Simulation summary

According to revTPSS, InPt (space group C2/m, No. 12) has a unit cell volume (20 atoms) of 368.6 Å³ and a volume per atom of 18.43 Å³.
According to DFT-r2SCAN, Ni8FeB2 (space group C2/m, No. 12) has a unit cell volume (Z = 2) of 217.8 Å³ and a volume per atom of 9.900 Å³.
According to r2SCAN+D4, Cu2SrO3 (space group Pmmn, No. 59) has a unit cell volume (12 atoms) of 156.5 Å³.
According to optB88-vdW, GaAuSeTe (space group P-6m2, No. 187) has a unit cell volume (Z = 2) of 230.2 Å³.